r2SCANh predicts that cubic Laves phase Co<sub>2</sub>Hf has a spin moment of Hf of 0.41 μB and a spin moment of Co of 1.55 μB.